Zn3TiRh4 (P4/mmm), lattice fixed to that of Al3TiRh4
functional: BEEF-vdW
density of states within about 0.2 eV of the Fermi level: 0.387 states/eV per atom

Hf5Co2Pt (I4/mcm)
functional: r2SCAN
states at the Fermi level per eV per atom of its element (Hf 5d): 1.10
states at the Fermi level per eV per atom of its element (Co 3d): 0.89
states at the Fermi level per eV per atom of its element (Pt 5d): 0.24

Gd(SeO3)F (P-1)
functional: r2SCAN shifted to the HSE06 gap
refractive index at long wavelengths: 1.72
electronic permittivity: 2.94
refractive index at 589 nm: 1.74
birefringence at long wavelengths: 0.166
birefringence at 589 nm: 0.178
Abbe number: 46

La2Rh5ZnB2 (P4/mbm)
functional: r2SCAN
absorption of a small sphere in water (400 to 700 nm): 14 μm²/μm³
absorption of a small sphere in water (700 to 1350 nm): 6.7 μm²/μm³

ilmenite MgTiO3, biaxially strained by +3% in the (11-20) plane
functional: r2SCAN
energy relative to the unstrained cell: 17.38 meV/atom
mean in-plane stress, positive in tension: 8.672 GPa

NaAlSe2 (I4/mcm), valence-band holes
functional: r2SCAN + spin-orbit coupling
highest power factor over relaxation time (300 K): 22 ×10¹⁰ W/(m K² s)
highest power factor over relaxation time (600 K): 47 ×10¹⁰ W/(m K² s)
highest power factor over relaxation time (900 K): 62 ×10¹⁰ W/(m K² s)

NiInZrTe3 (P21/m)
functional: r2SCAN+rVV10
quadrupole coupling size (In): 63.0 MHz
highest NQR line (In): 10.2 MHz
field gradient Vzz (Zr): -2.51 ×10²¹ V/m²
field gradient's asymmetry (Zr): 0.02
quadrupole coupling size (Zr): 10.7 MHz
highest NQR line (Zr): 3.20 MHz

Zr3Si (P42/n), at 600 kelvin
functional: r2SCAN
cubic forces at classical thermal displacements percent of harmonic: 19
four phonon percent of heat carrying phonons scattering: 10
tunnelling percent of conductivity: 10